When ZnCdMg2O4 [Pm] is calculated with GGA-PBE, the unit-cell volume is 106.9 Å³, the number of formula units Z is 1 and the volume per atom is 13.36 Å³.
We ran LDA on GeBi2Sb2Te7 [P3m1] and found that its unit-cell volume (Z = 1) is 363.2 Å³.
When Ruddlesden-Popper Mo2Sr3O7 is calculated with r²SCAN, the unit-cell volume is 325.2 Å³, the number of formula units Z is 2 and the volume per atom is 13.55 Å³.
When Sr2PtNi3 [R-3m] is calculated with r²SCAN, the unit-cell volume (hexagonal axes) is 314.2 Å³ and the number of atoms in the cell is 18.
When PdK2F3I [Amm2] is calculated with GGA-PBEsol, the unit-cell volume is 293.0 Å³ and the number of atoms in the cell is 14.
When purple bronze Mo6TlO17 is calculated with r²SCAN, the unit-cell volume (24 atoms) is 373.4 Å³.
We ran r²SCAN on Nb4Ti [C2/m] and found that its unit-cell volume (10 atoms) is 178.1 Å³ and its volume per atom is 17.81 Å³.
We ran HISS on SbRh3 [Pm-3m] and found that its unit-cell volume (Z = 1) is 58.76 Å³.
We ran MACE-MPA-0 (machine-learned potential) on CaAg2SiSeS3 [P1] (remark: doubtful: it relaxed to a cell whose proportions differ from the given one's by over 8%) and found that its unit-cell volume (Z = 1) is 177.2 Å³.
We ran HSE on Ta4C3P [R-3m] and found that its unit-cell volume (hexagonal axes) is 293.4 Å³ and its number of formula units Z is 3.
When Li3PS4 [P-43m] is calculated with SCAN+rVV10, the unit-cell volume (8 atoms) is 206.8 Å³.
We ran WC on elemental silicon-III and found that its unit-cell volume is 289.7 Å³ and its number of atoms in the cell is 16.
We ran r2SCAN+rVV10 on PtTe2 (platinum ditelluride) [P-3m1] and found that its unit-cell volume (3 atoms) is 74.97 Å³.
When TiNi (nickel titanium) [P31m] is calculated with r²SCAN, the unit-cell volume is 239.8 Å³, the number of formula units Z is 9 and the volume per atom is 13.32 Å³.
We ran GGA-PBEsol on TiZrSr2O6 [Amm2] and found that its unit-cell volume (20 atoms) is 262.9 Å³.
When Cs2PdH2 [I4/mmm] is calculated with LDA, the unit-cell volume (10 atoms) is 237.0 Å³.